DFT results

When a neutral Sb vacancy defect (site 2 of 3) in Au1 La2 Pd3 Sb4 in No. 115 (30-atom cell, from the pure elements) is calculated with PET-OMAD-S (machine-learned potential) (remark: doubtful: it relaxed to a cell whose proportions differ from the given one's by over 8%), the formation energy is 0.91 eV.

We ran mBEEF on Au3 Rb1 S2 in No. 164 (on the lattice of RbAu3Se2) and found that its calculated smallest direct gap is 2.596 eV.

When As1 Ca1 Cd1 H1 in No. 166 is calculated with DFT-r2SCAN, the electrons per atom (filled shells, Cd 4d) is 10, the band centre from the valence band top (filled shells, Cd 4d) is -8.87 eV, the electrons per atom (filled shells, As 4s) is 1.8, the band centre from the valence band top (filled shells, As 4s) is -10.55 eV, the electrons per atom (filled shells, As 4p) is 4.9 and the band centre from the valence band top (filled shells, As 4p) is -2.08 eV.

We ran DFT-r2SCAN on Cu2 K2 S4 Th1 in No. 12 (+1.5% biaxial strain in the (100) plane, other dimensions held) and found that its static dielectric constant is 11.5.

When La3 S1 Sb2 in No. 71 is calculated with r2SCAN+rVV10, the field gradient Vzz (Sb) is -0.77 ×10²¹ V/m², the field gradient's asymmetry (Sb) is 0.88, the quadrupole coupling size (Sb) is 10.1 MHz, the highest NQR line (Sb) is 2.72 MHz, the field gradient Vzz (S) is -1.12 ×10²¹ V/m² and the field gradient's asymmetry (S) is 0.58.

When Pd2 Se1 Te2 in No. 11 is calculated with DFT-r2SCAN, the nearest neighbours (Pd–Se) is 2.60 Å and the nearest neighbours (Pd–Te) is 2.65 Å.

When the (110) facet of Bi2 Ca1 O4 in No. 15 (outermost layer Bi, subsurface CaO₃) is calculated with DFT-r2SCAN, the outer atoms move out from slab middle (Bi) is -0.05 Å.

We ran DFT-r2SCAN on Ge1 Li2 S4 Sr1 in No. 121 and found that its r2SCAN gap without the coupling is 2.56 eV. When Ge1 Li2 S4 Sr1 (I-42m) is measured, the band gap is 3.75 eV (tetragonal).

We ran r2SCAN with HSE06 band edges on a native Bi interstitial in Bi2 Mg4 O9 in No. 165 (remark: further charges may be stable) and found that its unpaired electrons (charge +4) is 1, its unpaired electrons (charge +3) is 0.00, its unpaired electrons (charge +2) is 1 and its unpaired electrons (charge +1) is 0.00.

When Sc1 Zr2 in No. 63 is calculated with DFT-r2SCAN (remark: without LO-TO splitting), the highest zone-center phonon is 212 cm-1.

We ran r2SCAN with HSE06 band edges on a N-on-S substitution in Ag3 Cu3 P2 S8 in No. 1 (site 1a at 0.4 0.5 0.78, in the growth that favours it most) and found that its formation energy with Fermi level in mid gap is 1.66 eV.

We ran r2SCAN+rVV10 on CoSc7I12 in R-3 and found that its elastic constant (C11) is 46.2 GPa, its elastic constant (C12) is 11.8 GPa, its elastic constant (C13) is 9.4 GPa, its elastic constant (C33) is 54.4 GPa, its elastic constant (C44) is 13.4 GPa and its elastic constant (C14) is -1.3 GPa.